Crystal	Symmetry	Case	Functional	Remark	Result
Cu2InSe2S	Cc	-	r²SCAN	-	band centre from the Fermi level (filled shells, Se 4p) -3.24 eV; electrons per atom (filled shells, S 3p) 4.8; band centre from the Fermi level (filled shells, S 3p) -3.72 eV
NaPb4S5	Immm, orthorhombic	(105) face	r²SCAN+rVV10	-	work function 4.9 eV
Na6MgS4	P6_3mc, hexagonal	S self-interstitial, at the defect's most favorable μ limit	r²SCAN with HSE06 band edges	-	formation energy with Fermi level at valence band top (charge +2) -0.10 eV; formation energy with Fermi level at valence band top (charge +1) 0.15 eV; formation energy with Fermi level at valence band top (charge 0) 0.73 eV; formation energy with Fermi level at valence band top (charge -1) 3.25 eV; formation energy with Fermi level at valence band top (charge -2) 5.81 eV
Ca4H7F	P-43m, cubic	-	PBEsol	doubtful	static permittivity 10